According to r²SCAN, CuHg2AlS4 (#82) has a Fröhlich α (electrons) of 0.505, a binding energy of the electron polaron of 11 meV, a polaronic electron mass of 0.12 m0, a Frohlich coupling strength for holes of 1.35, a binding energy E_pol of a hole polaron of 29 meV and an average energy of the polar longitudinal-optic modes of 21 meV.